DFT results

Formula	Space group	System	Method	Remark	Result
(100) antiperovskite Sr<sub>3</sub>PbO surface	-	outermost layer half a plane of Sr<sub>2</sub>O, subsurface SrPb	r2SCAN+rVV10	-	work function 1.98 eV
BaP10	Cmc21	(011) surface	r2SCAN	may be polar	surface energy 0.42 J/m²
KSiO<sub>2</sub>H	Cmcm, No. 63	constrained to the KCO<sub>2</sub>H lattice	r2SCAN	-	lowest optical phonon at the zone centre (negative if imaginary) -464.1 cm⁻¹; mean electronic relative permittivity 2.787; long-wavelength refractive index (mean over directions) 1.669
AgAu<sub>2</sub>	Cmcm, No. 63	-	r2SCAN	-	plasma frequency 8.12 eV; rms Fermi velocity 12.9 ×10⁵ m/s; resistivity times mean free path 10.1 ×10⁻¹⁶ Ω m²; lowest plasma frequency 7.69 eV; highest plasma frequency 8.37 eV; resistivity times mean free path along best axis 9.39 ×10⁻¹⁶ Ω m²